Compound & Functional & Remark & Dens. [g/cm3] & Modulus of elasticity in tension [GPa] & Average coordination number of the cations & Average bond length [angstrom] & Formation energy [eV/atom] \\
\hline
amorphous In0.65Ga0.35O1.5 & r2SCAN+rVV10 & a learned potential made the glass & 6.398 & 109.398 & 5.275 & 2.078 & -1.861 \\